DFT results

[HSEsol] Ti-Cu-Ru-Zn compound Ti₆CuRu₂Zn₃ (Cmmm): unit cell volume (Z = 2) = 346.4 Å³
[r2SCAN+rVV10] Yb-Au-Sn compound YbAuSn (P6̄m2): cell volume (Z = 3) = 205.6 Å³, volume per atom = 22.84 Å³
[DFT-r2SCAN] cesium potassium oxide (CsKO₂) (Imm2): volume of the unit cell = 184.8 Å³, number of formula units Z = 2
[DFT (LDA)] NbV2Ga3 (C2/m): conventional cell volume = 168.6 Å³, number of atoms in the cell = 12, volume per atom = 14.05 Å³
[DFT-PBE] molybdenum cobalt nickel silicide (Mo₂Co₂NiSi₄) (P3m1): cell volume = 125.1 Å³, number of atoms in the cell = 9
[PET-MAD-S 1.6 (machine-learned potential)] Ca₂HfZrSb₂P₂ (P2/m): cell volume (8 atoms) = 196.8 Å³
[DFT-r2SCAN] Cr-Ru-Be-Sn compound Cr₄Ru₈Be₃Sn (Pm3̄m): conventional cell volume (Z = 1) = 202.0 Å³
[AM05] In₂GeO (R3̄m): cell volume (hexagonal axes, 24 atoms) = 453.1 Å³, volume per atom = 18.88 Å³
[DFT-r2SCAN] MgAg2SiSSe3 (Cm): volume of the conventional unit cell (Z = 2) = 387.7 Å³
[DFT-r2SCAN] Er2TiIr2Si3 (Cmcm): cell volume (Z = 4) = 533.1 Å³
[PET-OMat-S (machine-learned potential)] Nb-Cu compound NbCu₂ (Immm) (remark: doubtful: it relaxed to a cell whose proportions differ from the given one's by over 8%): volume of the unit cell = 84.15 Å³, number of atoms in the cell = 6
[PBE+D3(BJ)] WSeTe (R3m): unit cell volume (hexagonal axes) = 197.7 Å³, number of atoms in the cell = 9
[DFT-r2SCAN] Y2AsSb (P4/mmm): unit-cell volume (4 atoms) = 109.6 Å³
[LAK] rock-salt NbC (Fm3̄m): unit cell volume = 91.89 Å³, number of formula units Z = 4
[r2SCAN+rVV10] TaNbSb2 (Imm2): unit cell volume = 167.8 Å³, number of formula units Z = 2
[PBE+D3(BJ)] BiSbSeTe2 (R3m): unit cell volume (hexagonal axes, Z = 3) = 460.2 Å³, volume per atom = 30.68 Å³